Simulation summary

CaZnGe2O6 (space group C2/c) was studied in r²SCAN, where its mean phonon frequency (Ca) equals 234 cm-1, its mean phonon frequency (Zn) equals 187 cm-1, its mean phonon frequency (Ge) equals 298 cm-1 and its mean phonon frequency (O) equals 465 cm-1.